PdCo$_2$B (Cmcm) | PBEsol+DMFT | coefficient of the T-linear term in the electronic heat capacity: 39.884 mJ/(mol K²)
Ni$_2$AgCuIn$_2$ (P3m1) | PBEsol+DMFT | coefficient of the T-linear term in the electronic heat capacity: 7.806 mJ/(mol K²)
CdCu$_4$S$_5$ (I-4) | PBEsol+DMFT | coefficient of the T-linear term in the electronic heat capacity: 17.84 mJ/(mol K²)
TiNb$_2$Mn$_3$ (P4/mmm), +1% axial strain along [100] at fixed cross-section | PBEsol+DMFT | coefficient of the T-linear term in the electronic heat capacity: 20.766 mJ/(mol K²)
A15 Nb3Sn (Pm-3n), -2% uniaxial strain along [111] | PBEsol+DMFT | coefficient of the T-linear term in the electronic heat capacity: 19.276 mJ/(mol K²); vs measured: unstrained Nb3Sn (Pm-3n): Sommerfeld coefficient = 54 mJ/(mol K²) (sintered powder, in 52 kG field, extrapolated to 0 K)
BaRh$_3$Ge$_2$ (P6/mmm) | PBEsol+DMFT | coefficient of the T-linear term in the electronic heat capacity: 3.684 mJ/(mol K²)
Mg$_2$Sc$_2$Co (I4/mmm) | PBEsol+DMFT | coefficient of the T-linear term in the electronic heat capacity: 13.950 mJ/(mol K²)
CaTiPt$_2$Ge (I-4m2) | PBEsol+DMFT | coefficient of the T-linear term in the electronic heat capacity: 9.325 mJ/(mol K²)